Simulation summary

Fe6BSi2 [P-62m] was studied in MACE-MPA-0 (machine-learned potential), where its volume of the conventional unit cell (Z = 1) equals 93.95 Å³.
antimonic oxide [C2/c, #15] was studied in r2SCAN+D4, where its volume of the conventional unit cell equals 320.0 Å³ and its number of atoms in the cell equals 28.
Within DFT-PBEsol, Y$_{2}$IrCoZn [Imm2, #44] is found to have a volume of the conventional unit cell of 185.6 Å³ and a number of atoms in the cell of 10.
ZrAlGe [Cmcm, #63] was studied in DFT-PBEsol, where its volume of the conventional unit cell (12 atoms) equals 214.4 Å³.
Within r2SCAN+rVV10, ZrNiBi [Cmcm, #63] is found to have a volume of the conventional unit cell of 263.6 Å³ and a number of atoms in the cell of 12.
Within rigid-ion Morse (force field), Ni$_{4}$TiSiO$_{8}$ [F$\bar{4}$3m, #216] is found to have a volume of the conventional unit cell of 563.1 Å³ and a number of formula units Z of 4.
CmCo$_{2}$ [Fd$\bar{3}$m, #227] was studied in optPBE-vdW (remark: not the ground state), where its volume of the conventional unit cell equals 368.0 Å³ and its number of atoms in the cell equals 24.
Within hybrid DFT (HSE06), IGZO [P2/m, #10] is found to have a volume of the conventional unit cell (14 atoms) of 163.4 Å³ and a volume per atom of 11.67 Å³.
La2Zn2AlGa [Cm] was studied in DFT (LDA), where its volume of the conventional unit cell equals 256.3 Å³ and its number of formula units Z equals 2.
Mg$_{3}$Hf$_{5}$ZrN$_{3}$ [Cm, #8] was studied in hybrid DFT (HSE06), where its volume of the conventional unit cell equals 416.3 Å³ and its number of formula units Z equals 2.
K3SrEu2O6 [C2/m] was studied in DFT (r2SCAN), where its volume of the conventional unit cell equals 411.8 Å³ and its number of atoms in the cell equals 24.
Within CHGNet 0.3.0 (machine-learned potential), Mn$_{2}$Ge [P6$_{3}$/mmc, #194] is found to have a volume of the conventional unit cell of 77.94 Å³ and a number of formula units Z of 2.
Within DFT (r2SCAN), FeCo [R$\bar{3}$m, #166] is found to have a volume of the conventional unit cell (hexagonal axes) of 69.42 Å³ and a number of formula units Z of 3.
CrAl4 [Im-3m] was studied in DFT (r2SCAN), where its volume of the conventional unit cell equals 181.6 Å³, its number of formula units Z equals 2 and its volume per atom equals 18.16 Å³.
InAlAsSb [Pmm2, #25] was studied in PET-OMat-S (machine-learned potential), where its volume of the conventional unit cell equals 118.7 Å³ and its number of atoms in the cell equals 4.
SiGe [Imm2, #44] was studied in GFN1-xTB (tight binding), where its volume of the conventional unit cell (12 atoms) equals 277.7 Å³.
BaYCuTe$_{3}$ [Cmcm, #63] was studied in hybrid DFT (HSE06), where its volume of the conventional unit cell equals 755.8 Å³ and its number of formula units Z equals 4.
Sr$_{3}$Pt$_{2}$Ge$_{4}$ [C2/m, #12] was studied in DFT (r2SCAN), where its volume of the conventional unit cell equals 428.0 Å³, its number of formula units Z equals 2 and its volume per atom equals 23.78 Å³.
Within PBE0, half-Heusler niobium iron antimonide is found to have a volume of the conventional unit cell (12 atoms) of 203.3 Å³.
Within DFT-PBEsol, WC-type NbN [P-6m2] is found to have a volume of the conventional unit cell of 21.19 Å³ and a number of formula units Z of 1.
Within BEEF-vdW, γ-Au$_{9}$In$_{4}$ is found to have a volume of the conventional unit cell (Z = 4) of 1053 Å³ and a volume per atom of 20.24 Å³.
Within r2SCAN+D3(BJ), CB$_{4}$Cl$_{6}$O [R3m, #160] is found to have a volume of the conventional unit cell (hexagonal axes) of 767.7 Å³, a number of formula units Z of 3 and a volume per atom of 21.32 Å³.
Within PET-OMAD-S (machine-learned potential), platinum is found to have a volume of the conventional unit cell of 59.99 Å³ and a number of atoms in the cell of 4.
Within r2SCAN+rVV10, CrSeI [F$\bar{4}$3m, #216] is found to have a volume of the conventional unit cell of 1291 Å³ and a number of atoms in the cell of 48.
Within DFT (r2SCAN), Ce2ReOs3 [P63/mmc] is found to have a volume of the conventional unit cell of 219.6 Å³, a number of formula units Z of 2 and a volume per atom of 18.30 Å³.
Mg$_{2}$LaPt$_{2}$ [I4/mmm, #139] was studied in r2SCAN+SOC, where its volume of the conventional unit cell (Z = 2) equals 210.8 Å³.
WReS3Te [P3m1] was studied in PBE+D3(BJ), where its volume of the conventional unit cell equals 114.2 Å³, its number of formula units Z equals 1 and its volume per atom equals 19.03 Å³.
Within r2SCAN+rVV10, BiSnF$_{5}$ [P2$_{1}$, #4] is found to have a volume of the conventional unit cell of 230.0 Å³, a number of atoms in the cell of 14 and a volume per atom of 16.43 Å³.
Within PET-OMat-S (machine-learned potential), Hf2Au3 [P4/nmm] is found to have a volume of the conventional unit cell (10 atoms) of 190.1 Å³ and a volume per atom of 19.01 Å³.
Within r2SCAN+rVV10, Rb$_{4}$Bi$_{4}$O$_{11}$F [I4/mmm, #139] is found to have a volume of the conventional unit cell (Z = 2) of 611.6 Å³.
Within DFT (r2SCAN), Ra3Y2O5Se [P4/mmm] is found to have a volume of the conventional unit cell of 234.6 Å³, a number of formula units Z of 1 and a volume per atom of 21.33 Å³.
Within r2SCAN+rVV10, InAlN2 [P1] is found to have a volume of the conventional unit cell of 457.2 Å³ and a number of formula units Z of 9.